Ag2InF5 in Pnma was studied in r²SCAN, where its principal component of the electric field gradient at the silver site equals -3.28 ×10²¹ V/m², its quadrupole asymmetry parameter for silver equals 0.76, its principal component of the electric field gradient at the indium site equals -5.36 ×10²¹ V/m², its quadrupole asymmetry parameter for indium equals 0.11, its absolute value of eQV_zz/h at the indium nucleus equals 100 MHz and its highest zero-field quadrupole resonance frequency of the In nuclei equals 16.7 MHz.

Within r2SCAN+U, PuTlKBr6 in P-31c is found to have a principal component of the electric field gradient at the potassium site of 0.58 ×10²¹ V/m², a quadrupole asymmetry parameter for potassium of 0.00, an absolute value of eQV_zz/h at the potassium nucleus of 0.848 MHz, a highest zero-field quadrupole resonance frequency of the K nuclei of 0.424 MHz, a principal component of the electric field gradient at the thallium site of 3.14 ×10²¹ V/m² and a quadrupole asymmetry parameter for thallium of 0.00.

Within r2SCAN+U+rVV10, K2MoBr4Cl2 in C2/m is found to have a principal component of the electric field gradient at the potassium site of -0.54 ×10²¹ V/m², a quadrupole asymmetry parameter for potassium of 0.15, an absolute value of eQV_zz/h at the potassium nucleus of 0.782 MHz, a highest zero-field quadrupole resonance frequency of the K nuclei of 0.392 MHz, a principal component of the electric field gradient at the molybdenum site of -13.1 ×10²¹ V/m² and a quadrupole asymmetry parameter for molybdenum of 0.56.

Within r²SCAN, PtPdY in Cmcm is found to have a principal component of the electric field gradient at the yttrium site of -5.17 ×10²¹ V/m², a quadrupole asymmetry parameter for yttrium of 0.17, a principal component of the electric field gradient at the palladium site of -13.8 ×10²¹ V/m², a quadrupole asymmetry parameter for palladium of 0.97, an absolute value of eQV_zz/h at the palladium nucleus of 221 MHz and a highest zero-field quadrupole resonance frequency of the Pd nuclei of 58.7 MHz.

Cu2Mn3TiS8 in R-3m was studied in r²SCAN, where its principal component of the electric field gradient at the copper site equals -1.10 ×10²¹ V/m², its quadrupole asymmetry parameter for copper equals 0.00, its absolute value of eQV_zz/h at the copper nucleus equals 5.87 MHz, its highest zero-field quadrupole resonance frequency of the Cu nuclei equals 2.94 MHz, its principal component of the electric field gradient at the manganese site equals -1.72 ×10²¹ V/m² and its quadrupole asymmetry parameter for manganese equals 0.48.

Ga2Zn4Ba3 in C2/m was studied in r²SCAN, where its principal component of the electric field gradient at the gallium site equals 0.44 ×10²¹ V/m², its quadrupole asymmetry parameter for gallium equals 0.25, its absolute value of eQV_zz/h at the gallium nucleus equals 1.82 MHz and its highest zero-field quadrupole resonance frequency of the Ga nuclei equals 0.918 MHz.

CoMgLa2Ba in P4/mmm was studied in r²SCAN, where its principal component of the electric field gradient at the barium site equals 5.01 ×10²¹ V/m², its quadrupole asymmetry parameter for barium equals 0.00, its absolute value of eQV_zz/h at the barium nucleus equals 28.6 MHz, its highest zero-field quadrupole resonance frequency of the Ba nuclei equals 14.3 MHz, its principal component of the electric field gradient at the lanthanum site equals 5.09 ×10²¹ V/m² and its quadrupole asymmetry parameter for lanthanum equals 0.34.

Fe5VHf2B2 in P4/mbm was studied in r²SCAN, where its principal component of the electric field gradient at the hafnium site equals 15.1 ×10²¹ V/m², its quadrupole asymmetry parameter for hafnium equals 0.76, its absolute value of eQV_zz/h at the hafnium nucleus equals 1232 MHz, its highest zero-field quadrupole resonance frequency of the Hf nuclei equals 248 MHz, its principal component of the electric field gradient at the vanadium site equals -0.57 ×10²¹ V/m² and its quadrupole asymmetry parameter for vanadium equals 0.00.